Task: estimate the DFT-r2SCAN result for TiFeRh₄Zn₂ (P4/mmm).
Answer: net spin moment 0.5 Bohr magnetons per atom

Q: What does r2SCAN+U+rVV10 give for Ni3(PO4)2·8H2O (C2/m)?
A: The rms displacement of P along the a axis at 298 K is 0.069 Å, the root-mean-square displacement of phosphorus atoms along b at 298 K is 0.082 Å, the u_rms of P along c at 298 K is 0.067 Å, the rms displacement of O along the a axis at 298 K is 0.101 Å, the root-mean-square displacement of oxygen atoms along b at 298 K is 0.100 Å and the u_rms of O along c at 298 K is 0.093 Å.

Q: What does HSE06+SOC give for electrons in AgMgGaTe3 (Cm)?
A: The S (600 K, doping 1e+18 cm⁻³) is -493 μV K⁻¹, the S (600 K, doping 1e+19 cm⁻³) is -305 μV K⁻¹, the S (600 K, doping 1e+20 cm⁻³) is -150 μV K⁻¹ and the S (600 K, doping 1e+21 cm⁻³) is -42 μV K⁻¹.

Task: estimate the DFT-r2SCAN result for Mn₂CoNi₉ (P4/mmm) (remark: metallic, and in good metals electrons carry most of the heat).
Answer: Pugh's ratio B/G 1.96, P-wave velocity V_P 6.04 km/s, transverse sound velocity 3.33 km/s, average sound velocity 3.71 km/s, Debye temp. 496 K and minimum lattice thermal conductivity κ_min 1.4 W m⁻¹ K⁻¹

Task: estimate the r2SCAN+U result for MnNbVO₆ (Cm).
Answer: energy separation to the next valence band of the same spin 0.72 eV

Q: What does DFT-r2SCAN give for La3Ni4Zn7 (C2/m)?
A: The electronic density of states at the Fermi level N(E_F) is 0.59 per eV per atom.

Task: estimate the r2SCAN+rVV10 with HSE06 band edges result for interstitial H in CsSbH2Cl8 (P-1).
Answer: (1+/0) CTL above the VBM 2.15 eV, (1+/0) CTL below the CBM 1.25 eV, (0/1-) CTL above the VBM 2.70 eV and (0/1-) CTL below the CBM 0.70 eV

Task: estimate the DFT-r2SCAN result for NbV3C2P2 (P3m1).
Answer: resistivity × MFP, worst axis 14.2 ×10⁻¹⁶ Ω m²

Task: estimate the DFT-r2SCAN result for a neutral Sn vacancy in BaSn(PO4)2 (C2/m) (Sn-rich).
Answer: total magnetic moment change ΔM 0.0 Bohr magnetons

Q: What does DFT-HSE06 give for As incorporated on the O sublattice in bixbyite scandium sesquioxide (remark: further charges may be stable)?
A: The (3+/1+) CTL above the VBM is 2.69 eV, the (3+/1+) CTL below the CBM is 3.02 eV, the (1+/1-) CTL above the VBM is 3.63 eV and the (1+/1-) CTL below the CBM is 2.09 eV.

Q: What does DFT-r2SCAN give for Ce₄N₂Se₃ (C2/c) (at T = 300 K)?
A: The frequency at 50% cumulative lattice thermal conductivity is 43 cm⁻¹ and the frequency at 90% cumulative lattice thermal conductivity is 116 cm⁻¹.

Q: What does DFT-r2SCAN give for Ag6Au2In (C2/c)?
A: The theoretical E_g is 0.0 eV.

Q: What does DFT-r2SCAN give for YAg₆Sn₆ (Immm)?
A: The average net Bader charge per Y atom is 1.58 e, the average net Bader charge per Ag atom is -0.20 e and the average net Bader charge per Sn atom is -0.06 e.

Q: What does r2SCAN+SOC give for Nb incorporated on the Ta sublattice (next to 2 Ir and 6 W) in Ta₄W₃Ir (Pmmm) (substituted fraction x = 1/16)?
A: The N(E) within ~0.4 eV of E_F is 0.481 states/eV per atom.

Task: estimate the HISS result for a 2D form of SnGeTe₃ (P-31m) (3 layers thick).
Answer: theoretical E_g 0.0 eV

Task: estimate the r2SCAN+rVV10 result for CsRbCd2Sb2 (P4mm).
Answer: formation energy -0.5 eV per atom

Q: What does DFT-r2SCAN give for Zr₂CN (R-3m)?
A: The width of the photon-energy range with hyperbolic dispersion is 0.00 eV and the mean imaginary dielectric constant ε₂ due to interband transitions at wavelengths of 800 to 2500 nm is 2.3.

Task: estimate the r2SCANh result for MgZnIn4Ge2N8 (Pc).
Answer: theoretical E_g (with SOC) 1.77 eV, density 6.28 g/cm3 and energy relative to the most stable decomposition products 15 meV atom⁻¹

Q: What does r2SCAN+SOC give for CaFeCoAs₂ (I-4m2)?
A: The MAE density is 0.96 MJ/m³ and the anisotropy energy E_ani is 0.26 meV per magnetic atom.

Task: estimate the DFT-r2SCAN result for La₂MgO₄(010) surface (Cmce) (terminated by O over La, from the bulk band edges).
Answer: E_vac − E_CBM 0.9 eV

Task: estimate the DFT-r2SCAN result for the (10-10) surface of LaPdAs (P63/mmc) (ending in half a plane of La over PdAs).
Answer: directionally averaged tensile surface stress -1.1 N/m

Q: What does r2SCAN+rVV10 shifted to the HSE06 gap give for C8H16CuIN4S2 (C2/c)?
A: The lowest photon energy with direct absorption coefficient α_dir ≥ 1 μm⁻¹ is 4.60 eV, the theoretical energy difference ΔE (absorption onset minus band gap) is 0.23 eV, the lowest photon energy with direct absorption coefficient α_dir ≥ 10 μm⁻¹ is 4.73 eV, the direct absorption coefficient at 589 nm is 0.00 per μm and the ideal solar conversion efficiency of a 0.5 micron thick PV cell without phonon-assisted absorption is 0.0 %.

Task: estimate the r2SCAN+rVV10 result for RbAgUTe₃ (Cmcm).
Answer: energy above the convex hull 0.0 meV atom⁻¹, cohesion energy 3.87 eV per atom, density 6.65 g/cm3 and ΔH_f (incl. SOC) -0.951 eV per atom

Task: estimate the DFT-r2SCAN result for Y3ScGe2C (Immm).
Answer: modulus of rigidity 62.4 GPa, Young's modulus (Y) 151 GPa, Poisson's ratio σ 0.21, density 4.99 g/cm3, bulk modulus 85.7 GPa and universal elastic anisotropy (A_U) 0.26

Task: estimate the DFT-r2SCAN result for TmNiBi (F-43m).
Answer: average on-site harmonic force constant for thulium 130 N/m, average on-site harmonic force constant for nickel 92 N/m and average on-site harmonic force constant for bismuth 144 N/m

Task: estimate the DFT-r2SCAN result for FeNiPt₂ (Pmmm) (remark: metallic, and in good metals electrons carry most of the heat).
Answer: Pugh's ratio B/G 2.43, P-wave velocity V_P 4.74 km/s, transverse sound velocity 2.44 km/s, average sound velocity 2.73 km/s, Debye temp. 342 K and minimum lattice thermal conductivity κ_min 0.94 W m⁻¹ K⁻¹

Task: estimate the r2SCAN+U result for CuCo₃(PO₄)₄ (Pm).
Answer: conduction-band density-of-states effective mass 3.0 mₑ, effective density of states for electrons at T = 300 K 1.3e+20 per cm³, separation between the lowest conduction band and the next one of the same spin 0.46 eV, m_h* 7.1 mₑ, m_dh* 10 mₑ and effective density of states in the valence band at 300 K 8.4e+20 per cm³

Q: What does DFT-r2SCAN give for Re₃Co (P6₃/mmc)?
A: The largest atomic magnetic moment is 0.83 Bohr magnetons, the spontaneous magnetization is 0.14 T, the absolute spin polarisation at the Fermi level is 41 % and the energetic preference for ferromagnetism over the lowest-lying alternative ordering is 11 meV per magnetic atom.

Task: estimate the r2SCAN with HSE06's shift result for Te₅₆Ge₂₈Se₁₆ glass (remark: a learned potential made the glass; this method failed a lab check: Tauc gap, between like materials).
Answer: theoretical optical band gap (Tauc) 0.734 eV

Q: What does DFT-PBEsol give for RhNiCu3Al5 (P4mm)?
A: The volume per atom is 13 Å³/atom.

Q: What does r2SCAN+U give for AgCr₃O₈ (C2/m)?
A: The average on-site harmonic force constant for silver is 70 N/m, the average on-site harmonic force constant for chromium is 724 N/m and the average on-site harmonic force constant for oxygen is 261 N/m.

Q: What does DFT-HSE06 give for Eu₂PtN₂ (I4/mmm)?
A: The theoretical E_g is 0.0 eV.